First-principles data

trigonal Cs6V3Br14 (#143) was studied in r2SCAN+U+rVV10, where its energy above the convex hull equals 104 meV/atom and its theoretical density equals 3.79 g cm⁻³.

Within DFT (r2SCAN), trigonal zinc(II) oxide (ZnO) (#156) is found to have an energy above the convex hull of 0.0 meV/atom, an atomization energy per atom of 3.79 eV/atom and a theoretical density of 5.72 g cm⁻³. Experimentally, ZnO (P63mc) has a cohesive energy of 3.78 eV per atom. Experimentally, ZnO (phase not stated) has a density of 5606 kg/m³ (hexagonal).

Within r2SCAN+rVV10, triclinic C14H8N2O6U (#2) is found to have an energy above the convex hull of 260 meV/atom, an atomization energy per atom of 5.68 eV/atom, a theoretical density of 2.68 g cm⁻³ and an energy of formation including the spin-orbit interaction of -0.544 eV/atom.

Within r2SCAN+rVV10, Sr5PbS6 (C2/m) is found to have an energy above the convex hull of 6 meV/atom, an atomization energy per atom of 4.79 eV/atom, a theoretical density of 4.28 g cm⁻³ and an energy of formation including the spin-orbit interaction of -2.163 eV/atom.

NbON (P21/m) was studied in DFT (r2SCAN), where its energy above the convex hull equals 68 meV/atom, its atomization energy per atom equals 6.61 eV/atom and its theoretical density equals 6.30 g cm⁻³.

orthorhombic SrFe2OSe2 (#59) was studied in DFT (r2SCAN), where its energy above the convex hull equals 29 meV/atom, its atomization energy per atom equals 4.55 eV/atom and its theoretical density equals 4.98 g cm⁻³.

Ba2NiTcO6 (R-3m) was studied in r2SCAN+U, where its energy above the convex hull equals 17 meV/atom and its theoretical density equals 6.49 g cm⁻³.

Ba6Rh2P (C2/m) was studied in r2SCAN+rVV10, where its energy above the convex hull equals 31 meV/atom, its atomization energy per atom equals 3.64 eV/atom and its theoretical density equals 5.42 g cm⁻³.

Within r2SCAN+U+rVV10, monoclinic Tl3WBr6 (#14) is found to have an energy above the convex hull of 0.0 meV/atom and a theoretical density of 6.55 g cm⁻³.

BaTeO3 (P21/c) was studied in r2SCAN+rVV10, where its energy above the convex hull equals 34 meV/atom, its atomization energy per atom equals 4.77 eV/atom, its theoretical density equals 5.84 g cm⁻³ and its energy of formation including the spin-orbit interaction equals -2.109 eV/atom.

Within r2SCAN+rVV10, C4H8N2O2S (P-1) is found to have an energy above the convex hull of 367 meV/atom, an atomization energy per atom of 4.15 eV/atom and a theoretical density of 1.59 g cm⁻³.

Within DFT (r2SCAN), BaSrLaBiO6 (Pc) is found to have an energy above the convex hull of 24 meV/atom, an atomization energy per atom of 5.28 eV/atom, a theoretical density of 6.77 g cm⁻³ and an energy of formation including the spin-orbit interaction of -2.527 eV/atom.

Within r2SCAN+rVV10, monoclinic RbUI4 (#12) is found to have an energy above the convex hull of 80 meV/atom, an atomization energy per atom of 3.46 eV/atom, a theoretical density of 4.84 g cm⁻³ and an energy of formation including the spin-orbit interaction of -1.298 eV/atom.

Within r2SCAN+rVV10, Rb3SeF (Pm-3m) is found to have an energy above the convex hull of 0.0 meV/atom, an atomization energy per atom of 3.15 eV/atom and a theoretical density of 3.90 g cm⁻³.

tetragonal Sr2Ag2NiO2Se2 (#139) was studied in DFT (r2SCAN), where its energy above the convex hull equals 22 meV/atom, its atomization energy per atom equals 4.24 eV/atom and its theoretical density equals 6.52 g cm⁻³.

anti-K2NiF4-type Ca4Bi2O was studied in r2SCAN+rVV10, where its energy above the convex hull equals 0.0 meV/atom, its atomization energy per atom equals 4.16 eV/atom, its theoretical density equals 5.40 g cm⁻³ and its energy of formation including the spin-orbit interaction equals -1.734 eV/atom.